Calculated properties

| Formula | Symmetry | Method | Result |
|---|---|---|---|
| Li2Ba4OF8 | P4/mmm | DFT (r2SCAN) | unit cell volume (15 atoms) 250.2 Å³; volume per atom 16.68 Å³ |
| Fe18O25(OH)4 | C2 | r²SCAN+U+rVV10 | volume of the unit cell (102 atoms) 1025 Å³; volume per atom 10.05 Å³ |
| BaYZn2Ge2 | P-3m1 | DFT-PBEsol | unit-cell volume 137.2 Å³; number of formula units Z 1 |
| tantalum monosulfide (TaS) | I41md | SCAN+rVV10 | volume of the conventional unit cell (8 atoms) 120.5 Å³ |
| AuPO4 | C2/c | hybrid DFT (HSE06) | unit cell volume 352.8 Å³; number of atoms in the cell 24 |
| Sc2Ge2O7 | C2/c | DFT-PBE | cell volume (44 atoms) 564.6 Å³; volume per atom 12.83 Å³ |
| Li9V5Si2O16 | P-1 | r²SCAN+U | cell volume V (32 atoms) 272.0 Å³ |
| GeSiO4 | Pmn21 | DFT-PBEsol | unit cell volume 103.7 Å³; number of atoms in the cell 12 |
| Nb2Ni3Si | P63/mmc | DFT-PBE | cell volume V 157.7 Å³; number of formula units Z 2 |
| Ni15Ti4O24 | Cm | DFT (r2SCAN) | volume of the unit cell 859.1 Å³; number of atoms in the cell 86; volume per atom 9.990 Å³ |
| O3-sodium cobalt oxide | - | r²SCAN+rVV10 | volume of the conventional unit cell (hexagonal axes, Z = 3) 110.2 Å³ |
| In2(CN2)3 | C2 | DFT (r2SCAN) | volume of the conventional unit cell (Z = 12) 1852 Å³; volume per atom 14.03 Å³ |
| Pt2CrO6 | P21/c | r²SCAN+U | unit cell volume 186.8 Å³; number of atoms in the cell 18 |
| aluminum oxyiodide (AlOI) | Pmmn | r²SCAN+rVV10 | unit-cell volume (6 atoms) 114.5 Å³ |
| bismuth pyrotitanate (Bi2Ti2O7) | P41212 | DFT (r2SCAN) | unit cell volume 566.3 Å³; number of formula units Z 4; volume per atom 12.87 Å³ |
| NiAs-type AuSn | - | DFT-PBEsol | cell volume V 90.10 Å³; number of atoms in the cell 4; volume per atom 22.53 Å³ |